According to PBE+D3(BJ), Ti4S2Se3Te3 [P3m1] has a cell volume V of 268.0 Å³ and a number of atoms in the cell of 12. At the MACE-MPA-0 (machine-learned potential) level, Cu4Ag4Ge [#139] shows a unit-cell volume (Z = 2) of 275.2 Å³. At the GGA-PBEsol level, CdMnZnTe3 [#44] shows a unit cell volume (Z = 2) of 366.1 Å³. According to r²SCAN, ordered Ta2.5Nb2.5Mo [#12] has a conventional cell volume (24 atoms) of 421.4 Å³ and a volume per atom of 17.56 Å³. At the r²SCAN level, Ge5Sb3 [#221] shows a cell volume (8 atoms) of 183.7 Å³. According to GGA-PBEsol, Mg2Zn4S2TeSe3 [#5] has a unit-cell volume of 559.7 Å³ and a number of formula units Z of 2. At the GGA-PBEsol level, WTeReO9 [#156] shows a unit cell volume (Z = 1) of 163.0 Å³. According to r²SCAN, La2PtAgZn [#11] has a unit cell volume of 249.2 Å³ and a number of atoms in the cell of 10. According to PBE+D3, AlBP2 [P-6m2] has a unit cell volume (4 atoms) of 95.75 Å³. At the r²SCAN level, FeCo2Pt5 [#38] shows a unit cell volume of 225.7 Å³, a number of atoms in the cell of 16 and a volume per atom of 14.10 Å³. At the PET-OMat-S (machine-learned potential) level, rhombohedral BiAlO3 shows a unit cell volume (hexagonal axes) of 341.7 Å³ and a number of formula units Z of 6. According to SG4, BaSrIn2N2 [#74] has a conventional cell volume (24 atoms) of 520.0 Å³. At the r²SCAN level, Sc2Ir3Si [#194] shows a unit cell volume of 190.2 Å³ and a number of formula units Z of 2. According to r2SCAN+rVV10, NbAs [#187] has a unit cell volume of 34.90 Å³ and a number of formula units Z of 1. At the r²SCAN level, SrMg4Ga4 [#137] shows a unit cell volume of 409.1 Å³, a number of formula units Z of 2 and a volume per atom of 22.73 Å³. According to DFT-LDA, Si2CO6 [C2] has a unit cell volume of 177.4 Å³ and a number of formula units Z of 2. At the PET-OMat-S (machine-learned potential) level, MgBe2ZnSe2S2 [#3] shows a volume of the conventional unit cell (8 atoms) of 155.2 Å³. At the rVV10 level, C2N2O [#64] shows a conventional cell volume (40 atoms) of 675.4 Å³ and a volume per atom of 16.88 Å³. According to r²SCAN, AgCuPdO2 [#3] has a unit cell volume of 1018 Å³ and a number of atoms in the cell of 80. According to r2SCAN+rVV10, NaGeSi2As3 [#62] has a volume of the conventional unit cell (28 atoms) of 716.8 Å³. According to r²SCAN, In3P2As [#186] has a conventional cell volume of 319.5 Å³, a number of formula units Z of 2 and a volume per atom of 26.63 Å³. According to r²SCAN, Sr2BeO3 [#64] has a unit cell volume (48 atoms) of 636.5 Å³. According to MACE-MPA-0 (machine-learned potential), Ca3BaO [#221] has a volume of the conventional unit cell (Z = 1) of 150.3 Å³. At the r2SCAN+rVV10 level, rock-salt ZrN [Fm-3m] shows a cell volume of 96.12 Å³ and a number of formula units Z of 4.